Simulation summary

compound & symmetry & functional & result & observed \\
\hline
NaCl-type HfC & - & PET-OMAD-S (machine-learned potential) & average linear CTE at 300 K 6.648 ×10⁻⁶ K⁻¹; heat-capacity-weighted average of the mode Grüneisen parameters at 300 K 1.744; C$_{p}$(300 K) 38.72 J/(mol K); entropy (298.15 K) 41.56 J/(mol K) & linear thermal expansion coefficient = 6.6 10⁻⁶/K (mean), heat capacity = 38.2 J/(mol K), standard entropy = 9.85 cal/(mol K) (298 K) \\
Cr$_{2}$AlC & R-3m, No. 166 & r2SCAN & constant-volume heat capacity at 50 K 6.8 J/(mol K); constant-volume heat capacity at 100 K 31.6 J/(mol K); constant-volume heat capacity at 200 K 63.6 J/(mol K); constant-volume heat capacity at 298 K 78.4 J/(mol K); constant-volume heat capacity at 600 K 93.2 J/(mol K); constant-volume heat capacity at 1000 K 97.2 J/(mol K) & Cr2AlC (P63/mmc): heat capacity = 84 J/(mol K) (ceramic, 298 K) \\